First-principles data

When Sr2Au4Al3Sn (space group P-4m2) is calculated with r²SCAN, the CIELAB lightness is 87, the CIELAB a* (+ red, − green) is -2, the CIELAB yellow-blue coordinate b* is 8 and the colour coordinate C* (CIELAB) is 8.

When Na3B7O12 (space group P-1) is calculated with r²SCAN, the Fröhlich α (electrons) is 2.82, the Eb (electron polaron) is 218 meV, the polaron-renormalized electron effective mass is 1.2 m₀, the dimensionless Fröhlich hole–phonon coupling constant is 11.3 and the average energy of the polar longitudinal-optic modes is 74 meV.

We ran MS2 on PdCu3Ga8 (space group Pm-3m) and found that its calculated energy band gap is 0.00 eV.

We ran r²SCAN+U shifted to the HSE06 gap on Tl2AgUBr8 (space group P2/m) and found that its calculated absorption edge offset above Eg is 0.10 eV, its threshold energy for direct absorption of 10 per micrometer is 2.08 eV, its direct-transition absorption coefficient α(589 nm) is 10 per μm and its maximum theoretical PV efficiency for a 0.5-micrometer-thick absorber (direct absorption only) is 24.7 %.

When Ba6Ag2Zn (space group Fmmm) is calculated with r²SCAN+rVV10, the CIELAB lightness is 75, the CIELAB a* (+ red, − green) is 3, the CIELAB yellow-blue coordinate b* is 9 and the colour coordinate C* (CIELAB) is 10.

We ran r²SCAN on Sc3Si5 on a Si(111) substrate, with Te segregated at the interface and found that its interface energy is 0.78 J m-2.

When Cu2Ru3O8 (space group C2/m) is calculated with r²SCAN (remark: without LO-TO splitting), the highest phonon wavenumber at q = 0 (without LO–TO splitting) is 720 1/cm.

We ran HSE06 on LiHSO4 (space group P2_1/c) and found that its optical permittivity ε_opt is 2.21, its refraction index is 1.49, its optical anisotropy Δn is 0.048, its sub-bandgap reflectance is 0.038 and its electronic dipole polarizability is 5.21 Å³ per formula unit.

When C6H8Cl2O4Pb2 (space group P2_1/c) is calculated with r²SCAN+rVV10 shifted to the HSE06 gap, the static refractive index n(0) is 1.93, the optical permittivity ε_opt is 3.71, the index of refraction at 589 nm is 1.97, the Δn(λ → ∞) is 0.152, the 589 nm birefringence is 0.169 and the Abbe value is 28.

When Zr2CoRu (space group P4/mmm) is calculated with r²SCAN + SOC, the spin magnetization is 0.18 T.

When GdTaO4 (space group P2/c) is calculated with HSE06, the calculated energy band gap is 5.71 eV.

We ran r²SCAN on CdZn(SCN)4 (space group I-4) and found that its EFG tensor eigenvalue Vzz for Cd is 4.00 ×10²¹ V/m², its quadrupole asymmetry parameter for cadmium is 0.00, its EFG tensor eigenvalue Vzz for Zn is 1.09 ×10²¹ V/m², its quadrupole asymmetry parameter for zinc is 0.00, its magnitude of e²qQ/h at the Zn site is 3.23 MHz and its frequency of the uppermost Zn NQR line is 0.968 MHz.